DFT results

With r2SCAN+D3(BJ), we obtain for Sr2SeS (P4/mmm) a unit-cell volume (4 atoms) of 115.1 Å³.
With DFT-PBEsol, we obtain for RuNi2Pt2Pd (P4/mmm, #123) a unit cell volume of 79.07 Å³ and a number of formula units Z of 1.
With DFT-PBEsol, we obtain for SnGePb5Si (P222, #16) a unit cell volume (8 atoms) of 279.4 Å³ and a volume per atom of 34.92 Å³.
Calculations on Hf6CuTe2 (P-62m, #189) with PET-OMAD-S (machine-learned potential) yield a unit cell volume of 181.8 Å³ and a number of formula units Z of 1.
Calculations on RbCsZn2As2 (P-3m1, #164) with DFT (r2SCAN) yield a unit cell volume (6 atoms) of 177.4 Å³ and a volume per atom of 29.56 Å³.
With SevenNet-l3i5 (machine-learned potential), we obtain for Ta4Ag (I4/m, #87) (remark: doubtful: it relaxed to a cell whose proportions differ from the given one's by over 8%) a unit cell volume (10 atoms) of 183.6 Å³ and a volume per atom of 18.36 Å³.
Calculations on InAl2As2Sb (Cm, #8) with DFT-PBEsol yield a cell volume V of 325.9 Å³, a number of formula units Z of 2 and a volume per atom of 27.16 Å³.
Calculations on Mg2AsI (R3m) with DFT-PBE yield a conventional cell volume (hexagonal axes) of 397.3 Å³ and a number of formula units Z of 3.
Calculations on Ba6HfTiO10 (I-42m, #121) with DFT-PBE yield a unit cell volume (36 atoms) of 679.4 Å³ and a volume per atom of 18.87 Å³.
Calculations on W4SiC3 (Fmm2, #42) with DFT (r2SCAN) yield a volume of the unit cell of 373.5 Å³ and a number of formula units Z of 4.
Calculations on Ag2ZnPbS4 (I-42m, #121) with PBE+D3(BJ) yield a cell volume V of 373.2 Å³ and a number of atoms in the cell of 16.
With DFT-PBEsol, we obtain for NiAu8In5 (Amm2, #38) a unit cell volume (Z = 2) of 510.5 Å³ and a volume per atom of 18.23 Å³.
Calculations on Y2Pd12BiAs (I4/mmm) with DFT-PBEsol yield a volume of the conventional unit cell (32 atoms) of 520.4 Å³.
With BEEF-vdW, we obtain for VS2 (P63mc) (remark: doubtful: it relaxed to a cell whose proportions differ from the given one's by over 8%) a cell volume V of 113.5 Å³, a number of atoms in the cell of 6 and a volume per atom of 18.92 Å³.
With PET-OMat-S (machine-learned potential), we obtain for MoPd3Ni (C2/c, #15) a volume of the unit cell of 286.1 Å³ and a number of atoms in the cell of 20.
Calculations on La4RhAu (P4/mcc) with DFT (r2SCAN) yield a volume of the conventional unit cell of 355.7 Å³ and a number of atoms in the cell of 12.
Calculations on YThN2 (P4/mmm, #123) with DFT (r2SCAN) yield a volume of the conventional unit cell (Z = 1) of 64.44 Å³.
Calculations on LiAlSe2 (I4/mcm) with DFT-PBEsol yield a unit cell volume (Z = 4) of 327.4 Å³.
With optB86b-vdW, we obtain for Ti5W (P4/mmm) a unit cell volume (6 atoms) of 99.48 Å³.
Calculations on Hf2TiSe6 (P-31m) with r2SCAN+D3(BJ) yield a unit cell volume (9 atoms) of 217.3 Å³.
Calculations on GaAl5Sb5As (Cm, #8) with optB88-vdW yield a unit cell volume (Z = 2) of 700.5 Å³.
Calculations on Cr3AlC2 (P-6m2, #187) with DFT (r2SCAN) yield a cell volume of 64.38 Å³ and a number of atoms in the cell of 6.
Calculations on Co5Ga6 (Immm) with DFT (r2SCAN) yield a unit cell volume of 269.5 Å³ and a number of formula units Z of 2.
With DFT (r2SCAN), we obtain for CsCl-type ruthenium monosilicide (Pm-3m, #221) a volume of the conventional unit cell of 24.77 Å³ and a number of formula units Z of 1.